Ti5Ge (space group C2/m), Sc substituting for Ti (site 1 of 3), 1 in 30 / optB88-vdW (remark: doubtful: it includes the strain energy of another functional's geometry) / substitution energy -0.04 eV
Sc<sub>2</sub>ZrAlC (space group P4/mmm), B on the C site, sublattice concentration 1/6 / r²SCAN / substitution energy 1.44 eV
calcium thiosilicate (space group Fddd), Ag on the Ca site, sublattice concentration 1/8 / GGA-PBEsol / substitution energy 5.05 eV
RhPd<sub>4</sub>Zn<sub>5</sub> (space group P4/mmm), Ga on the Zn site (site 1 of 3), sublattice concentration 1/20 / GGA-PBEsol / substitution energy -0.15 eV
Ru5Pt4 (space group I4/mmm), Fe substituting for Pt, 1 in 12 / r²SCAN / substitution energy 0.14 eV
MgZnSeTe (space group R3m), As on the Se site, sublattice concentration 1/7 / HSE (remark: doubtful: it includes the strain energy of another functional's geometry) / substitution energy 2.98 eV
MgYGe (space group I4/mmm), Sb substituting for Ge, 1 in 10 / PET-MAD-S 1.6 (machine-learned potential) / substitution energy -0.46 eV
Sc4InN3 (space group P63/mmc), Zr substituting for Sc (3-fold site), 1 in 24 / r²SCAN+rVV10 / substitution energy 0.45 eV